DFT results

ordered Cs0.5KRb0.5AuP (Pm, #6), -1% biaxial strain parallel to (001) by HSE06 → lowest ω_opt(Γ) (< 0 if imaginary) 36.19 cm^-1